compound	space group	functional	result
hexagonal Ta$_{3}$S$_{4}$	P6$_{3}$/m, No. 176	DFT (r2SCAN)	unit-cell volume (14 atoms) 268.4 Å³
rhombohedral H$_{4}$SnNI$_{3}$	R3, No. 146	MACE-MPA-0 (machine-learned potential)	unit-cell volume (hexagonal axes) 766.7 Å³; number of formula units Z 3; volume per atom 28.40 Å³
cubic Th$_{3}$PaN	Pm$\bar{3}$m, No. 221	DFT (r2SCAN)	unit-cell volume 125.9 Å³; number of formula units Z 1
AlB2-type scandium diboride	P6/mmm, No. 191	hybrid DFT (HSE06)	unit-cell volume (3 atoms) 29.91 Å³; volume per atom 9.969 Å³
tetragonal Ca$_{4}$FeO$_{5}$	I4/m, No. 87	DFT (r2SCAN)	unit-cell volume (20 atoms) 258.1 Å³
rhombohedral SrAl$_{2}$HfO$_{6}$	R32, No. 155	DFT-LDA	unit-cell volume (hexagonal axes, 30 atoms) 296.0 Å³
triclinic CdGe$_{2}$O$_{5}$	P$\bar{1}$, No. 2	DFT (r2SCAN)	unit-cell volume (Z = 2) 180.6 Å³; volume per atom 11.29 Å³
tetragonal LiMnAs	P4/nmm, No. 129	DFT (r2SCAN)	unit-cell volume (Z = 2) 104.5 Å³; volume per atom 17.41 Å³
Sb4SeSTe4	Pm	DFT (r2SCAN)	unit-cell volume 326.5 Å³; number of formula units Z 1
rhombohedral Sc$_{2}$AsTe	R$\bar{3}$m, No. 166	hybrid DFT (HSE06)	unit-cell volume (hexagonal axes) 272.4 Å³; number of atoms in the cell 12
monoclinic PbLa$_{2}$TiO$_{6}$	P2$_{1}$/c, No. 14	DFT (r2SCAN)	unit-cell volume (20 atoms) 293.5 Å³
Ag2Zn2O5	P-3m1	DFT (r2SCAN)	unit-cell volume 106.4 Å³; number of formula units Z 1
cubic YGa$_{3}$	Pm$\bar{3}$m, No. 221	PET-OMAD-S (machine-learned potential)	unit-cell volume (4 atoms) 74.54 Å³
monoclinic PbCdSe$_{2}$	Cm, No. 8	DFT-LDA	unit-cell volume (Z = 6) 597.4 Å³
tetragonal ScAgCu$_{2}$F$_{8}$	I$\bar{4}$, No. 82	hybrid DFT (HSE06)	unit-cell volume 303.5 Å³; number of formula units Z 2
monoclinic Co$_{2}$P$_{2}$SeS	P2$_{1}$, No. 4	optPBE-vdW	unit-cell volume 171.7 Å³; number of formula units Z 2